Compound  Space group  Theory  Volume [Å³ per atom]
ordered BeSn0.5Si0.5P2  I-4, no. 82  PET-OMAD-S (machine-learned potential)  18.0
LaCu6Si2  P4/mmm  DFT (r2SCAN)  14.6